First-principles data

La2Pd6Cu in C2/m, monoclinic / r2SCAN / Drude plasma frequency: 3.05 eV / rms Fermi velocity ⟨v_F²⟩^(1/2): 4.89 ×10⁵ m/s / product of electrical resistivity ρ and carrier mean free path λ: 27.3 ×10⁻¹⁶ Ω m² / lowest plasma frequency ωp: 2.61 eV / largest intraband plasma frequency: 3.61 eV / ρλ product along the best axis: 18.9 ×10⁻¹⁶ Ω m²